| compound | symmetry | case | method | remark | result | experimental value |
|---|---|---|---|---|---|---|
| ordered Zr0.75Ti0.25N | R-3m | - | DFT-r2SCAN | - | density 6.86 g/cm³; energy above competing phases 48 meV/atom; cohesive energy 7.02 eV/atom; states at Fermi level 0.34 per eV per atom | - |
| AgV2O6 | Pbcn | - | r²SCAN+U | - | density 5.16 g/cm³; energy above competing phases 58 meV/atom | - |
| YBiCoS5 | P1 | - | r²SCAN+rVV10 | - | density 4.90 g/cm³; energy above competing phases 190 meV/atom; cohesive energy 4.31 eV/atom | - |
| TiCrNiAl | F-43m | under uniaxial strain of +1.2% in the [001] direction | DFT-r2SCAN | - | density 5.489 g/cm³; mean distance to the nearest neighbour 2.632 Å; shortest distance from Ni to its first shell of neighbours 2.632 Å; longest distance from Ni to its first shell of neighbours 2.632 Å; mean transverse strain -0.471 % | - |
| TiCoGa | P-62m | - | DFT-r2SCAN | - | density 7.27 g/cm³; energy above competing phases 47 meV/atom; cohesive energy 4.55 eV/atom; states at Fermi level 0.51 per eV per atom | - |
| amorphous Si–Al–O–N (25.9 at.% Si, 15.2 at.% Al, 27.1 at.% O and 31.8 at.% N) | - | - | r²SCAN+rVV10 | a learned potential made the glass | density 2.925 g/cm³; Young's modulus 179.168 GPa; mean coordination of the cations 4.082; mean bond length 1.756 Å; formation energy -1.957 eV/atom | - |
| NaRuO4 | I4_1/a | - | DFT-r2SCAN | - | density 3.88 g/cm³; energy above competing phases 11 meV/atom; cohesive energy 4.29 eV/atom | - |
| orthorhombic LaGaO3 | Pnma | - | DFT-r2SCAN | - | density 7.21 g/cm³; energy above competing phases -16 meV/atom; cohesive energy 6.02 eV/atom | density 7.208 g/cm³ (perovskite, from unit-cell volume) |
| amorphous GeTeSe (atomic ratio Ge:Te:Se = 27:17:56) | - | - | r²SCAN+rVV10 | a learned potential made the glass | density 4.42 g/cm³ | - |
| amorphous GeSbS (atomic ratio Ge:Sb:S = 40:11:49) | - | - | a learned potential | - | density 3.760 g/cm³; number density 38.941 atoms/nm³; mean coordination 2.902 | - |
| Ba4Ni3CoS8 | Amm2 | - | DFT-r2SCAN | - | density 4.78 g/cm³ | - |
| amorphous FeNbSiB (atomic ratio Fe:Nb:Si:B = 76:2:13:9) | - | - | DFT-r2SCAN | a learned potential made the glass | density 7.10 g/cm³ | - |
| SnMo3S2Se6 | P3m1 | - | r²SCAN+D3(BJ) | - | density 6.232 g/cm³; mean distance to the nearest neighbour 2.540 Å; lattice constant a 3.358 Å; lattice constant c 25.77 Å; mean distance from the Sn site to its 6 nearest neighbours 2.671 Å | - |
| amorphous Si21.1B11.3Zr2.8O64.8 | - | - | r²SCAN+rVV10 | a learned potential made the glass | density 2.320 g/cm³; Young's modulus 44.420 GPa; mean coordination of the cations 3.763; mean bond length 1.594 Å; formation energy -2.880 eV/atom | - |
| CaAl2TaS6 | P-1 | - | DFT-r2SCAN | - | density 3.62 g/cm³; energy above competing phases 89 meV/atom; cohesive energy 4.91 eV/atom | - |
| Zr3N2 | R-3c | - | r²SCAN+rVV10 | - | density 6.97 g/cm³; energy above competing phases 30 meV/atom; cohesive energy 7.15 eV/atom; states at Fermi level 0.38 per eV per atom | - |
| Na3CaYS4 | P-43m | - | DFT-PBEsol | - | density 2.254 g/cm³; mean distance to the nearest neighbour 2.679 Å; lattice constant a 6.217 Å; mean distance from the S site to its 5 nearest neighbours 2.700 Å | - |
| GeS2 | P4_12_12 | - | DFT-r2SCAN | - | density 3.159 g/cm³; mean distance to the nearest neighbour 2.209 Å; lattice constant a 5.914 Å; lattice constant c 8.219 Å; mean distance from the S site to its 2 nearest neighbours 2.231 Å | GeS2 (phase not stated): density 2.9 g/cm³ |
| Ni4InAuZn2 | Cmmm | - | DFT-r2SCAN | - | density 10.71 g/cm³; mean distance to the nearest neighbour 2.599 Å; mean distance from Au to its 12 nearest neighbours 2.656 Å; mean distance from In to its 12 nearest neighbours 2.660 Å | - |
| La8Ga7VO24 | P-1 | - | DFT-HSE06 | - | density 7.14 g/cm³; energy above competing phases 13 meV/atom | - |
| KAlSn5 | P1 | - | r²SCAN+rVV10 | - | density 4.82 g/cm³; energy above competing phases 45 meV/atom; cohesive energy 3.26 eV/atom | - |
| sodium vanadium jarosite (NaV3(SO4)2(OH)6) | - | - | r²SCAN+U | - | density 3.03 g/cm³; energy above competing phases -22 meV/atom | - |
| ordered Cs0.5Li0.5Ge | Fd-3m | - | DFT-r2SCAN | - | density 3.77 g/cm³; cohesive energy 2.82 eV/atom | - |
| Bi3SbPo2Te4 | R-3m | - | r²SCAN+rVV10 | - | density 7.91 g/cm³; energy above competing phases 24 meV/atom; cohesive energy 2.71 eV/atom | - |